DFT results

Task: estimate the DFT-PBEsol result for ordered Cd0.5Zn0.5Te in P4/mmm, no. 123.
Answer: Debye temperature ΘD from the average sound velocity 204.3 K

Task: estimate the DFT-PBEsol result for NaYIn2Cl6 in R3, no. 146.
Answer: Debye temperature ΘD from the average sound velocity 146.7 K